Simulation summary

At the DFT-r2SCAN level, monoclinic CsS₂IO₈ [No. 12] shows an electron density-of-states effective mass of 2.4 m0, an effective density of states at the conduction band edge at 300 K of 9.6e+19 per cm³, an energy separation between the two lowest conduction bands of 0.65 eV, a hole eff. mass of 7.5 m0, a density of states effective mass of holes of 12 m0 and a valence-band effective DOS at 300 K of 1e+21 per cm³. At the r²SCAN+U level, BaLaNiRuO6 [I-4] shows a ΔHf of -2.4 eV/atom. At the DFT-r2SCAN level, monoclinic CuPd₃Te [No. 11] shows an imaginary part of the interband dielectric function at 3 eV of 10 and an imaginary part of the interband dielectric function at 5 eV of 6.3. According to DFT-r2SCAN, monoclinic BaLiBO₃ [No. 14] (T = 300 K) has a frequency ω at which the normalized cumulative κL reaches 50% of 50 cm^-1. At the DFT-r2SCAN level, orthorhombic Al₁₀Os₂Yb [No. 63] shows a spectral reflectance R(λ) at 450 nm of 58 %, a spectral reflectance R(λ) at 550 nm of 55 %, a spectral reflectance R(λ) at 633 nm of 52 % and a spectral reflectance R(λ) at 650 nm of 52 %. At the r²SCAN with HSE06 band edges level, N on S's site in Mg5CdS6 [C2/m] (site 8j at 0.24 0.17 0.25) shows a transition level ε(+1/0) measured from the VBM of 0.30 eV, a donor ionization energy (+1/0) of 2.76 eV, an acceptor ionization energy (0/-1) of 0.48 eV and a transition level ε(0/-1) measured down from the CBM of 2.59 eV. At the PBEsol+DMFT level, a N-on-O substitution (N_O) in rhombohedral FeLiC₂O₆ [No. 148] (1 of 24 replaced) (remark: not the ground state) shows a largest lasting magnetic moment of any d shell in the paramagnetic regime of 4.728 μ_B and a highest instantaneous on-site magnetic moment of the d electrons of 4.753 μ_B. At the r²SCAN+rVV10 with HSE06 band edges level, Se on Te's site in tetradymite-type Sb2Te2Se [R-3m] (in the growth that favours it most) shows a midgap formation energy of 0.05 eV. According to DFT-r2SCAN, orthorhombic InCu₂Ca₂ [No. 71] has a Ca 3d PDOS at EF (states/eV/Ca atom) of 0.30, a Cu 3d PDOS at EF (states/eV/Cu atom) of 0.064, an In 5s PDOS at EF (states/eV/In atom) of 0.029 and an In 5p PDOS at EF (states/eV/In atom) of 0.69. At the r²SCAN+U level, CuCr3(PO4)4 [Pm] shows a distance to the convex hull of 49 meV atom⁻¹ and a D_calc of 3.83 g/cc. At the DFT-r2SCAN level, cubic NbLuO₄ [No. 216] shows a lowest optical-branch frequency at the BZ center (negative for an imaginary mode) of 47.62 cm^-1, a mean electronic dielectric constant ε∞ of 2.264, a long-wavelength index of refraction (isotropic average) of 1.505 and a birefringence Δn (ne − no) of 0.000. According to DFT-PBEsol, the (10-10) surface of Sr3PtGa3Ge2 [P-62m] (18.6 Å film) has a surface formation energy of 0.8 J/m2. According to DFT-r2SCAN, monoclinic SnCu₂Pd₈ [No. 12] has a V/N of 15 Å3/atom. At the r²SCAN+rVV10 level, Sr2GaSbTe5 [Cmc21] shows a band-gap shift per unit pressure of -8.1 meV/GPa, a theoretical hydrostatic deformation potential of the gap (dE_g/dlnV) of 0.29 eV, a theoretical derivative of the smallest direct gap with respect to ln V of 0.12 eV and a bulk modulus of 36.4 GPa. At the r²SCAN with spin–orbit coupling level, holes in YBS3 [P21/c] shows a (PF/τ)_max (300 K) of 11 ×10¹⁰ W/(m K² s), a (PF/τ)_max (600 K) of 26 ×10¹⁰ W/(m K² s) and a (PF/τ)_max (900 K) of 33 ×10¹⁰ W/(m K² s). At the r²SCAN+U level, tetragonal NbCrMnO₆ [No. 102] shows a TN of 38 K, a magnetic transition temperature from mean-field theory (MFT) of 73 K, an asymptotic Curie temperature of 34 K, a bandwidth of spin-wave excitations of 28 meV, a maximum spin-wave velocity of 2.2 km s⁻¹ and a slowest spin-wave velocity vsw of 0.94 km s⁻¹. According to r²SCAN+rVV10, rhombohedral Pa₃CeK₃Se₈ [No. 166] has an average K Bader charge of 0.80 e, an average Ce Bader charge of 1.75 e, an average Pa Bader charge of 1.97 e and an average Se Bader charge of -1.26 e. At the DFT-r2SCAN level, PbBAsO5 [P31] shows a κL along a at 300 K (BTE, r2SCAN) of 0.70 W/(m·K), a κL along b at 300 K (r2SCAN, phonon BTE) of 0.70 W/(m·K), a c-axis phonon thermal conductivity κph at T = 300 K (Boltzmann transport equation, r²SCAN meta-GGA) of 2.20 W/(m·K), a r2SCAN BTE mean free path Λ50 at 50% thermal conductivity accumulation at 300 K of 2.3 nm, a κL (avg., isotopically pure, 300 K, r2SCAN-BTE) of 1.22 W/(m·K) and a proportion of heat-carrying phonon scattering due to four-phonon interactions in an r2SCAN BTE calculation at 300 K of 20.1 %. At the DFT-HSE06 level, monoclinic NpCs₂B₂O₇ [No. 15] shows a theoretical band gap of 3.8 eV. According to DFT-r2SCAN, orthorhombic AuCo₂Th₂ [No. 65] has a 5d-projected electron count per Au site in the occupied bands of 9.5 and a centroid of the occupied Au 5d PDOS (EF = 0) of -5.05 eV. At the r²SCAN+rVV10 level, orthorhombic BeFr₂Po₂ [No. 72] shows an average QTAIM atomic volume of Fr of 47.8 Å^3, an average QTAIM atomic volume of Be of 4.3 Å^3 and an average QTAIM atomic volume of Po of 58.4 Å^3. At the DFT-r2SCAN level, tetragonal AuRhTaTi [No. 99] shows a spectral reflectance R(λ) at 450 nm of 53 %, a spectral reflectance R(λ) at 550 nm of 54 %, a spectral reflectance R(λ) at 633 nm of 51 % and a spectral reflectance R(λ) at 650 nm of 52 %. At the DFT-r2SCAN level, hexagonal Zr₃C₂S [No. 194] shows an average DOS within approximately ±0.4 eV of the Fermi level of 0.211 states/eV per atom. At the r²SCAN with HSE06 band edges level, a N-on-S substitution (N_S) in monoclinic Ca₂P₂S₆ [No. 14] (Wyckoff position 4e at (0.08, 0.19, 0.93)) shows a zero-phonon transition energy for electron capture by the q = 0 defect of 3.09 eV, a Franck-Condon shift dFC for capture of an electron by a center of charge 0 of 0.83 eV, an average vibrational quantum for electron capture by a centre of charge 0 of 51 meV, a Huang–Rhys factor S (lower bound, electron capture, q = 0) of 16.2, a configuration-coordinate crossing-point barrier for electron capture by the 0 charge state of 1.55 eV and a PL peak position for radiative electron capture by the 0 charge state of 2.26 eV. According to r²SCAN+rVV10 with HSE06 band edges, interstitial Sr in SrThBr6 [Pmma] (remark: further charges may be stable) has an emission bandwidth at 300 K for hole capture by a center of charge +1 of 0.42 eV. According to PET-MAD-S 1.6 (machine-learned potential), chalcopyrite ZnGeP2 [I-42d] (+1.12% shear strain between [100] and [001]) has an E(ε) − E(0) of 0.441 meV atom⁻¹ and a tangential stress of 0.659 GPa. According to r²SCAN+rVV10 with HSE06 band edges, a WSe₂(0001) (P6₃/mmc)/DyCl₃(001) (Cmcm) junction, coincidence cell 3 (remark: 4f levels left out) has a hole barrier from WSe₂ into DyCl₃ of 3.57 eV and an electron barrier from DyCl₃ into WSe₂ of 0.198 eV. According to r²SCAN+U, Ca4Ti4O11 [P1] has a maximum magnetic moment on an individual atom of 0.69 μ_B, a spontaneous magnetization of 0.00 T and an E(lowest non-FM order) − E(FM) of -28 meV per magnetic atom. At the DFT-r2SCAN level, Gd7Rh3 [P63mc] shows a magnetic moment on the rhodium atom of -0.14 μ_B. According to DFT-HSE06, ThCuPO [P4/nmm] has a theoretical band gap with SOC of 0.00 eV. According to HSE06 with spin–orbit coupling, triclinic Ag₈Te₃Se [No. 1] has an undoped Seebeck coefficient along the best-conducting direction at 300 K of -794 μV/K, an undoped Seebeck coefficient along the best-conducting direction at 600 K of -421 μV/K, an undoped Seebeck coefficient along the best-conducting direction at 900 K of -303 μV/K, a Seebeck coefficient α without doping (second most conductive axis, T = 300 K) of -373 μV/K, a Seebeck coefficient α without doping (second most conductive axis, T = 600 K) of -187 μV/K and a Seebeck coefficient α without doping (second most conductive axis, T = 900 K) of -137 μV/K. According to r²SCAN+rVV10, Cu₂HgSiTe₄(001) (I4̄2m) covered by SrS₂(001) (I4/mcm) has a separation work of 0.635 J/m2, a shortest film–substrate distance of 2.22 Å and an interfacial dipole shift of 0.165 eV.